PET-OMat-S (machine-learned potential) run on Mg5Al (space group P2/m) finished: volume of the conventional unit cell = 258.5 Å³, number of formula units Z = 2, volume per atom = 21.54 Å³
PET-OMat-S+D3(BJ) (machine-learned potential) run on LuSb₂O₄Cl (space group P4/mmm, #123) finished: conventional cell volume (Z = 1) = 120.0 Å³